Simulation summary

DFT-HSE06 run on amorphous O45.45Hf18.18Si18.18N18.18, substitutional osmium impurity at the hafnium site, mean over sites (remark: this method missed its lab check in oxides; a learned potential made the glass) finished: E_vert(0→-1) referenced to the valence band maximum = 3.85 eV, Ec − E_vert(0→-1) = 0.54 eV, E_vert(-1→0) referenced to the valence band maximum = 1.15 eV, Ec − E_vert(-1→0) = 3.23 eV, E_vert(-1→-2) referenced to the valence band maximum = 4.11 eV, Ec − E_vert(-1→-2) = 0.28 eV
DFT-HSE06 run on amorphous O66.67Hf33.33, substitutional sulfur impurity at the hafnium site, mean over sites (remark: this method missed its lab check; a learned potential made the glass) finished: E_vert(+1→0) referenced to the valence band maximum = 3.05 eV, Ec − E_vert(+1→0) = 2.57 eV, E_vert(-1→0) referenced to the valence band maximum = 0.88 eV, Ec − E_vert(-1→0) = 4.73 eV
DFT-HSE06 run on amorphous O62.5Al25Hf12.5, substitutional niobium impurity at the hafnium site, mean over sites (remark: this method missed its lab check; a learned potential made the glass) finished: E_vert(+1→0) referenced to the valence band maximum = 4.90 eV, Ec − E_vert(+1→0) = 0.83 eV, E_vert(0→+1) referenced to the valence band maximum = 2.31 eV, Ec − E_vert(0→+1) = 3.42 eV, E_vert(-1→0) referenced to the valence band maximum = 3.18 eV, Ec − E_vert(-1→0) = 2.55 eV
DFT-HSE06 run on amorphous O66.67Zr33.33, native oxygen interstitial, mean over sites (remark: this method missed its lab check; a learned potential made the glass; only 1 of 6 sites gave a value) finished: E_vert(-1→0) referenced to the valence band maximum = -0.01 eV, Ec − E_vert(-1→0) = 5.27 eV
DFT-HSE06 run on amorphous La2O3, interstitial Cu, mean over sites (remark: this method missed its lab check; a learned potential made the glass) finished: E_vert(+2→+1) referenced to the valence band maximum = 3.38 eV, Ec − E_vert(+2→+1) = 1.37 eV, E_vert(0→+1) referenced to the valence band maximum = 2.33 eV, Ec − E_vert(0→+1) = 2.38 eV
DFT-HSE06 run on amorphous O60Ga40, copper interstitial, mean over sites (remark: this method missed its lab check; a learned potential made the glass; only 1 of 6 sites gave a value) finished: E_vert(+2→+3) referenced to the valence band maximum = -0.76 eV, Ec − E_vert(+2→+3) = 4.63 eV, E_vert(0→+1) referenced to the valence band maximum = 0.73 eV, Ec − E_vert(0→+1) = 2.94 eV, E_vert(0→-1) referenced to the valence band maximum = 3.75 eV, Ec − E_vert(0→-1) = -0.07 eV
DFT-HSE06 run on amorphous Ta2O5, Y on Ta's site, mean over sites (remark: this method missed its lab check; a learned potential made the glass) finished: E_vert(-1→-2) referenced to the valence band maximum = 3.16 eV, Ec − E_vert(-1→-2) = 1.73 eV
DFT-HSE06 run on amorphous La2Hf2O7, S on O's site, mean over sites (remark: this method missed its lab check; a learned potential made the glass) finished: E_vert(+1→0) referenced to the valence band maximum = 2.97 eV, Ec − E_vert(+1→0) = 2.36 eV, E_vert(0→+1) referenced to the valence band maximum = 0.32 eV, Ec − E_vert(0→+1) = 5.02 eV, E_vert(-1→0) referenced to the valence band maximum = 4.00 eV, Ec − E_vert(-1→0) = 1.35 eV
DFT-HSE06 run on amorphous O66.67Ti33.33, substitutional molybdenum impurity at the titanium site, mean over sites (remark: this method missed its lab check; a learned potential made the glass) finished: E_vert(-1→0) referenced to the valence band maximum = 2.71 eV, Ec − E_vert(-1→0) = 1.53 eV
DFT-HSE06 run on amorphous O62.5Al25Si12.5, substitutional cobalt impurity at the aluminum site, mean over sites (remark: this method missed its lab check; a learned potential made the glass; HSE06 spreads holes too much in silica; only 1 of 6 sites gave a value) finished: E_vert(-1→-2) referenced to the valence band maximum = 6.90 eV, Ec − E_vert(-1→-2) = -1.16 eV
DFT-HSE06 run on amorphous Al42.86O42.86N14.29, substitutional gold impurity at the aluminum site, mean over sites (remark: this method missed its lab check in oxides; a learned potential made the glass; only 3 of 6 sites gave a value) finished: E_vert(+1→0) referenced to the valence band maximum = 2.62 eV, Ec − E_vert(+1→0) = 2.05 eV
DFT-HSE06 run on amorphous MgAl2O4, Ge on Al's site, mean over sites (remark: this method missed its lab check; a learned potential made the glass) finished: E_vert(0→+1) referenced to the valence band maximum = 1.52 eV, Ec − E_vert(0→+1) = 3.65 eV, E_vert(-1→0) referenced to the valence band maximum = 1.11 eV, Ec − E_vert(-1→0) = 4.07 eV